According to DFT-r2SCAN, the (0001) surface of LaHfSbO6 (space group P312) has a surface energy σ of 1.11 J m-2.
According to DFT-r2SCAN, a (201) slab of Nb<sub>2</sub>CrB<sub>2</sub> (space group P4/mbm) (top layer B, then Nb) has a surface energy σ of 3.14 J m-2.
According to r2SCAN+rVV10, the Y4AuTe3(310) surface (space group Pm-3m) has a surface energy σ of 0.83 J m-2.
At the r2SCAN+D3(BJ) level, a (100) slab of Rb<sub>2</sub>PdH<sub>4</sub> (space group P4<sub>2</sub>/mnm) (5.8 Å film) shows a surface energy σ of 0.27 J m-2.
According to DFT-PBEsol, the (11-20) surface of MoGeO2 (space group R-3m) (4.2 Å film) has a surface energy σ of 1.34 J m-2.
At the DFT-r2SCAN level, a (1-11) slab of BiNiO(AsO<sub>4</sub>) (space group P-1) shows a surface energy σ of 0.66 J m-2.
According to DFT (LDA), a (111) slab of Pd<sub>2</sub>HfIn (space group Fm-3m) has a surface energy σ of 1.80 J m-2.
At the r2SCAN+rVV10 level, a (110) slab of ordered Mg<sub>0.5</sub>Hg<sub>0.25</sub>Zn<sub>0.25</sub>Te (space group I-4) shows a surface energy σ of 0.40 J m-2.
According to DFT-r2SCAN, a (011) slab of UTaC<sub>2</sub> (space group Pnma) has a surface energy σ of 2.49 J m-2.
According to DFT-r2SCAN, a (110) slab of Y<sub>2</sub>MgGe<sub>2</sub> (space group P4/mbm) (top layer half a layer of Mg, then Y) has a surface energy σ of 1.40 J m-2.
At the r2SCAN+rVV10 level, the (110) surface of MgZnSe2 (space group I-42d) (ending in MgZnSe2 over MgZnSe2) shows a surface energy σ of 0.59 J m-2.
According to DFT-r2SCAN, a (001) slab of Cr<sub>3</sub>Ru<sub>2</sub>Ge<sub>2</sub> (space group P4/mmm) has a surface energy σ of 1.53 J m-2.
At the DFT-r2SCAN level, a (112) slab of HfCoSi (space group Pnma) shows a surface energy σ of 2.33 J m-2.
At the PET-OMAD-S (machine-learned potential) level, a (010) slab of Rb<sub>2</sub>Si<sub>2</sub>Se<sub>5</sub> (space group C2/c) (8.0 Å film) shows a surface energy σ of 0.09 J m-2.
At the DFT-r2SCAN level, a (10-17) slab of Ti<sub>3</sub>B<sub>4</sub>C<sub>2</sub> (space group R-3m) shows a surface energy σ of 2.01 J m-2.
At the PET-OMat-S+D3(BJ) (machine-learned potential) level, a (010) slab of fergusonite lutetium orthoniobate (10.8 Å film) shows a surface energy σ of 1.46 J m-2.